[HSE06 with spin–orbit coupling] BaAgBiTe3 (P2_1/m, monoclinic): intrinsic electrical conductivity divided by the relaxation time at 300 K = 0.00013 ×10¹⁸ per Ω m s, intrinsic electrical conductivity divided by the relaxation time at 600 K = 0.054 ×10¹⁸ per Ω m s, intrinsic electrical conductivity divided by the relaxation time at 900 K = 0.44 ×10¹⁸ per Ω m s